Simulation summary

| crystal | space group | method | result |
|---|---|---|---|
| MgPd2Sr8 | C2/m | r2SCAN meta-GGA | quadrupole coupling size (Pd) 39.0 MHz; highest NQR line (Pd) 11.6 MHz |
| Al6F21NaRb2 | C2 | r2SCAN meta-GGA | quadrupole coupling size (Na) 2.11 MHz; highest NQR line (Na) 1.07 MHz |
| AgCrTi | P4/nmm | r2SCAN meta-GGA | quadrupole coupling size (Cr) 1.95 MHz; highest NQR line (Cr) 0.976 MHz; field gradient Vzz (Ag) -1.17 ×10²¹ V/m²; field gradient's asymmetry (Ag) 0.00 |
| Ni6TaTi | P-6m2 | r2SCAN meta-GGA | quadrupole coupling size (Ta) 913 MHz; highest NQR line (Ta) 196 MHz |
| LiCrV(PO4)2F2 | P1 | r2SCAN+U | quadrupole coupling size (Cr) 18.3 MHz; highest NQR line (Cr) 9.16 MHz; field gradient Vzz (V) -3.81 ×10²¹ V/m²; field gradient's asymmetry (V) 0.79; quadrupole coupling size (V) 4.79 MHz; highest NQR line (V) 0.958 MHz |
| BHf6Sb2 | P-62m | r2SCAN meta-GGA | quadrupole coupling size (Sb) 20.4 MHz; highest NQR line (Sb) 6.13 MHz |
| C14H14Cu2I2N4 | C2/c | r2SCAN+rVV10 | quadrupole coupling size (I) 594 MHz; highest NQR line (I) 173 MHz |
| AuGeSb | C2 | r2SCAN+rVV10 | quadrupole coupling size (Sb) 150 MHz; highest NQR line (Sb) 44.2 MHz |
| AlIn2LaSe6 | C2/c | r2SCAN+rVV10 | quadrupole coupling size (In) 167 MHz; highest NQR line (In) 27.3 MHz; field gradient Vzz (Al) -1.97 ×10²¹ V/m²; field gradient's asymmetry (Al) 0.55; quadrupole coupling size (Al) 7.00 MHz; highest NQR line (Al) 2.00 MHz |
| CaNb2O6 | P-31m | r2SCAN meta-GGA | quadrupole coupling size (Nb) 20.1 MHz; highest NQR line (Nb) 3.36 MHz; field gradient Vzz (O) 0.97 ×10²¹ V/m²; field gradient's asymmetry (O) 0.53; quadrupole coupling size (O) 0.599 MHz; highest NQR line (O) 0.171 MHz |
| BaMo2O8V | P-3m1 | r2SCAN+U | quadrupole coupling size (V) 0.753 MHz; highest NQR line (V) 0.161 MHz; field gradient Vzz (Mo) 5.26 ×10²¹ V/m²; field gradient's asymmetry (Mo) 0.00; quadrupole coupling size (Mo) 2.80 MHz; highest NQR line (Mo) 0.839 MHz |
| As4CoRu | P2/m | r2SCAN meta-GGA | quadrupole coupling size (Ru) 176 MHz; highest NQR line (Ru) 47.8 MHz |
| MnMo8Nb2 | C2/m | r2SCAN meta-GGA | quadrupole coupling size (Mn) 2.54 MHz; highest NQR line (Mn) 0.743 MHz |
| Sm3Cu3Sb4 | I-43d | r2SCAN meta-GGA | quadrupole coupling size (Sb) 227 MHz; highest NQR line (Sb) 68.2 MHz |
| La2VAgN | P4/mmm | r2SCAN meta-GGA | quadrupole coupling size (V) 20.1 MHz; highest NQR line (V) 4.30 MHz; field gradient Vzz (Ag) 4.46 ×10²¹ V/m²; field gradient's asymmetry (Ag) 0.00; field gradient Vzz (N) -3.77 ×10²¹ V/m²; field gradient's asymmetry (N) 0.00 |
| CuF6LiRh | C2/c | r2SCAN+U | quadrupole coupling size (Cu) 148 MHz; highest NQR line (Cu) 76.9 MHz; field gradient Vzz (Rh) -2.23 ×10²¹ V/m²; field gradient's asymmetry (Rh) 0.16 |